Within PBEsol, ZrNiSi (P4/nmm, no. 129) is found to have a unit cell volume of 88.90 Å³ and a number of formula units Z of 2.
Within HSE06+D3, C4H6O2 (P21/c) is found to have a cell volume V of 830.4 Å³, a number of formula units Z of 8 and a volume per atom of 8.650 Å³.
Within PBEsol, Ti$_{6}$Al$_{2}$C (Fm-3m, no. 225) is found to have a cell volume V of 543.8 Å³, a number of atoms in the cell of 36 and a volume per atom of 15.10 Å³.
Within SevenNet-l3i5 (machine-learned potential), Fe$_{6}$GaSn (P-6m2, no. 187) is found to have a unit cell volume of 104.8 Å³, a number of atoms in the cell of 8 and a volume per atom of 13.09 Å³.
ScInTeS$_{5}$ (P1, no. 1) was studied in MACE-MPA-0 (machine-learned potential), where its unit cell volume equals 241.7 Å³ and its number of atoms in the cell equals 8.
GaAlO3 (Cm) was studied in PBEsol, where its unit-cell volume equals 200.0 Å³ and its number of formula units Z equals 4.
Within r2SCAN+rVV10, AgHg$_{2}$InTe$_{4}$ (P-42m, no. 111) is found to have a unit cell volume of 272.6 Å³ and a number of formula units Z of 1.
NbWS$_{2}$Se$_{2}$ (Pm, no. 6) was studied in r2SCAN+D3(BJ), where its volume of the unit cell equals 239.5 Å³ and its number of formula units Z equals 2.
TiMoReS$_{6}$ (P3m1, no. 156) was studied in rVV10, where its volume of the conventional unit cell equals 167.7 Å³ and its number of formula units Z equals 1.
Within r2SCAN+D4, beta-trisilicon tetranitride is found to have a volume of the conventional unit cell (Z = 2) of 144.7 Å³ and a volume per atom of 10.33 Å³.
Within PET-OMat-S (machine-learned potential), SnGeSb$_{2}$Te$_{5}$ (Cm, no. 8) is found to have a unit cell volume of 603.3 Å³ and a number of formula units Z of 2.
Pd3Pb2As (Cmc21) was studied in r2SCAN, where its unit cell volume equals 483.6 Å³ and its number of atoms in the cell equals 24.